| Formula | Symmetry | Theory | Result |
|---|---|---|---|
| Ca₂GaRhO₆ | No. 14 | r²SCAN | ρλ product along the least favorable axis 59.5 ×10⁻¹⁶ Ω m²; spin polarisation of the current -100 % |
| LaNi₂Sn | No. 51 | r²SCAN | ρλ product along the least favorable axis 19.9 ×10⁻¹⁶ Ω m² |
| Y4RuIr | C2/c | r²SCAN | ρλ product along the least favorable axis 49.3 ×10⁻¹⁶ Ω m² |
| RhBi₃Te | No. 11 | r²SCAN+rVV10 | ρλ product along the least favorable axis 46.6 ×10⁻¹⁶ Ω m² |
| BaMgAg₂ | No. 59 | r²SCAN | ρλ product along the least favorable axis 51.3 ×10⁻¹⁶ Ω m² |
| Mg2RhZn3 | R-3m | r²SCAN | ρλ product along the least favorable axis 13.5 ×10⁻¹⁶ Ω m² |
| Rh₅Al | No. 65 | r²SCAN | ρλ product along the least favorable axis 15.2 ×10⁻¹⁶ Ω m² |
| MnNiAl₁₂ | No. 38 | r²SCAN | ρλ product along the least favorable axis 27.4 ×10⁻¹⁶ Ω m² |
| Ca2Rh3PtSb4 | P-4m2 | r²SCAN | ρλ product along the least favorable axis 39.5 ×10⁻¹⁶ Ω m² |
| Pt₂MnGe | No. 63 | r²SCAN | ρλ product along the least favorable axis 28.3 ×10⁻¹⁶ Ω m²; spin polarisation of the current 45 % |
| Mg₂Al₃Sn | No. 166 | r²SCAN | ρλ product along the least favorable axis 10.4 ×10⁻¹⁶ Ω m² |
| Cu₄Au₃ | No. 71 | r²SCAN | ρλ product along the least favorable axis 10.3 ×10⁻¹⁶ Ω m² |